r2SCAN+rVV10 gives monoclinic molybdenum ditelluride (001) on Y6WO12 (11-20) (remark: this method failed a lab check: work of separation) an interfacial work of separation of 0.51 J/m^2.
r2SCAN+rVV10 gives I4/mmm Sr2ZnN2(001) on Cm InGa3N4(010) [wurtzite (11-20)] an interfacial work of separation of 2.13 J/m^2, a closest atomic contact across the interface of 2.12 Å and a potential step due to the interface dipole of -4.22 eV.
r2SCAN+rVV10 predicts that A15 tungsten (100) on Ag2BaGeS4 (001) (remark: this method failed a lab check: work of separation) has an interfacial work of separation of 2.53 J/m^2.
r2SCAN+rVV10 predicts that neodymium monotelluride (100) on trigonal lanthanum oxide (0001) (remark: this method failed a lab check: work of separation) has an interfacial work of separation of 0.801 J/m^2.
r2SCAN+rVV10 predicts that indium phosphide (100) on YCuO2 (11-20) has an interfacial work of separation of 1.13 J/m^2, a closest atomic contact across the interface of 2.17 Å and a potential step due to the interface dipole of 1.44 eV.
r2SCAN+rVV10 gives iron diselenide (010) on Ba2HfS4 (001) an interfacial work of separation of 0.613 J/m^2, a closest atomic contact across the interface of 3.03 Å and a potential step due to the interface dipole of 1.38 eV.
r2SCAN+rVV10 predicts that tin (100) on Nb3Si2 (111) has an interfacial work of separation of 2.64 J/m^2, a closest atomic contact across the interface of 2.70 Å and a contact potential difference Φ(film) − Φ(substrate) of 0.0444 eV.
r2SCAN+rVV10 predicts that scandium diboride (10-11) on nickel monoboride (010) has an interfacial work of separation of 3.43 J/m^2, a closest atomic contact across the interface of 1.79 Å and a contact potential difference Φ(film) − Φ(substrate) of -1.37 eV.
r2SCAN+rVV10 predicts that Ba2ZnBi2 (010) on SrMg2N2 (10-11) has an interfacial work of separation of 0.48 J/m^2, a closest atomic contact across the interface of 3.14 Å and a potential step due to the interface dipole of 0.09 eV.
r2SCAN+rVV10 predicts that NbIr3 (110) on trivanadium silicide (110) has an interfacial work of separation of 7.06 J/m^2, a closest atomic contact across the interface of 2.40 Å and a contact potential difference Φ(film) − Φ(substrate) of 0.807 eV.
r2SCAN+rVV10 gives aluminum (111) on pentatungsten trisilicide (110) an interfacial work of separation of 3.45 J/m^2, a closest atomic contact across the interface of 2.61 Å and a contact potential difference Φ(film) − Φ(substrate) of -0.648 eV.
r2SCAN+rVV10 predicts that praseodymium scandate (001) on lead sulfide (110) has an interfacial work of separation of 1.12 J/m^2, a closest atomic contact across the interface of 2.29 Å and a potential step due to the interface dipole of -0.24 eV.